1. AlGeO2N in Cc, temperature: 300, bands: hse06, carriers: electrons, doping: 19: AMSET (r²SCAN's bands fitted to HSE06's, with spin-orbit coupling) S (AMSET, n$_{e}$ = 10¹⁹ cm⁻³, T = 300 K) -140 μV K⁻¹, AMSET power factor at 300 K and optimal electron doping 3.8 μW/(cm K²), AMSET power factor at 300 K and optimal electron doping along the most favourable axis 4.5 μW/(cm K²), n-type power factor anisotropy at 300 K (AMSET, best-axis peak over worst-axis value at the same doping) 1.4, maximum figure of merit zT under electron doping at 300 K using an assumed lattice thermal conductivity 0.10